Simulation summary

We ran EAM (force field) on monoclinic Co$_{2}$AgCu [Cm] and found that its unit cell volume (8 atoms) is 104.8 Å³ and its volume per atom is 13.10 Å³. We ran r2SCAN on ScS [P63/mmc] and found that its unit cell volume is 72.05 Å³ and its number of formula units Z is 2. We ran optB86b-vdW on TiNbN2 [P4/mmm] and found that its unit cell volume (4 atoms) is 40.48 Å³. When monoclinic Ba$_{2}$SrWO$_{6}$ [C2/m] is calculated with r2SCAN, the unit cell volume is 317.0 Å³, the number of formula units Z is 2 and the volume per atom is 15.85 Å³. We ran PBEsol on monoclinic Sn$_{2}$PbGeSeTe$_{3}$ [Pm] and found that its unit cell volume is 474.0 Å³ and its number of formula units Z is 2. When tetragonal MgIrZn$_{2}$ [I$\bar{4}$m2] is calculated with PET-OMat-S (machine-learned potential), the unit cell volume is 119.6 Å³, the number of formula units Z is 2 and the volume per atom is 14.94 Å³. We ran r2SCAN on Pr3Cu4Ge4 [Immm] and found that its unit cell volume (Z = 2) is 420.9 Å³. We ran r2SCAN on orthorhombic Hf$_{3}$TiRu$_{2}$ [Amm2] and found that its unit cell volume is 211.3 Å³ and its number of formula units Z is 2. When rhombohedral In$_{4}$GaP$_{5}$ [R3m] is calculated with TM, the unit cell volume (hexagonal axes) is 729.6 Å³ and the number of formula units Z is 3. We ran HSE06 on Al3N2P [P3m1] and found that its unit cell volume (Z = 2) is 158.6 Å³. When CuHg(SeO3)2 [P21/c] is calculated with rVV10, the unit cell volume is 604.4 Å³ and the number of formula units Z is 4. We ran r2SCAN on trigonal Sr$_{3}$Sc$_{2}$TiO$_{9}$ [P$\bar{3}$m1] and found that its unit cell volume is 198.5 Å³ and its number of formula units Z is 1.